Simulation summary

formula	symmetry	method	result
La2Cu2O2TeSe	P4mm	r²SCAN	NLO coefficient d_powder 2.75 pm/V; d_max for E(2ω) ∥ E(ω) 3.38 pm/V; Miller's delta 0.010 pm/V
C4H4Li2O6	C2221	r²SCAN	NLO coefficient d_powder 0.08 pm/V; d_max for E(2ω) ∥ E(ω) 0.11 pm/V; Miller's delta 0.033 pm/V
Ag2GaBSe4	I-4	r²SCAN	NLO coefficient d_powder 40.6 pm/V; d_max for E(2ω) ∥ E(ω) 55.4 pm/V; Miller's delta 0.120 pm/V
In3AlAs4	P-43m	r²SCAN	NLO coefficient d_powder 84.6 pm/V; d_max for E(2ω) ∥ E(ω) 116 pm/V; refractive index n 3.31; Miller's delta 0.086 pm/V
Ag2InBS4	I-4	r²SCAN	NLO coefficient d_powder 32.5 pm/V; d_max for E(2ω) ∥ E(ω) 44.4 pm/V; Miller's delta 0.164 pm/V
LaCoSeO6	P312	r²SCAN	NLO coefficient d_powder 2.35 pm/V; d_max for E(2ω) ∥ E(ω) 3.40 pm/V; Miller's delta 0.045 pm/V
Sm3Si6N11	P4bm	r²SCAN	NLO coefficient d_powder 3.54 pm/V; d_max for E(2ω) ∥ E(ω) 3.92 pm/V; Miller's delta 0.056 pm/V
InAl2F9	P321	r²SCAN	NLO coefficient d_powder 0.15 pm/V; d_max for E(2ω) ∥ E(ω) 0.21 pm/V; Miller's delta 0.137 pm/V
SrBi2Ta2O9	Aea2	r²SCAN	NLO coefficient d_powder 4.19 pm/V; d_max for E(2ω) ∥ E(ω) 6.85 pm/V; Miller's delta 0.060 pm/V
Ba2MoO5	Pna21	r²SCAN	NLO coefficient d_powder 1.26 pm/V; d_max for E(2ω) ∥ E(ω) 2.11 pm/V; Miller's delta 0.035 pm/V
half-Heusler ZrPdSn	-	r²SCAN	NLO coefficient d_powder 127 pm/V; d_max for E(2ω) ∥ E(ω) 173 pm/V; refractive index n 4.281; Miller's delta 0.024 pm/V
β-NaFeO2-type MgSnN2	-	r²SCAN	NLO coefficient d_powder 2.28 pm/V; d_max for E(2ω) ∥ E(ω) 3.69 pm/V; Miller's delta 0.025 pm/V
La3Ga5SiO14	P3	r²SCAN	NLO coefficient d_powder 1.56 pm/V; d_max for E(2ω) ∥ E(ω) 2.23 pm/V; Miller's delta 0.078 pm/V
HfSnSi2O7	C2	r²SCAN	NLO coefficient d_powder 2.10 pm/V; d_max for E(2ω) ∥ E(ω) 3.91 pm/V; Miller's delta 0.093 pm/V
Hf2TiPt4Sb4	I-42m	r²SCAN	NLO coefficient d_powder 123 pm/V; d_max for E(2ω) ∥ E(ω) 168 pm/V; Miller's delta 0.034 pm/V
CuAlGeSe4	I-4	r²SCAN	NLO coefficient d_powder 38.1 pm/V; d_max for E(2ω) ∥ E(ω) 52.0 pm/V; Miller's delta 0.099 pm/V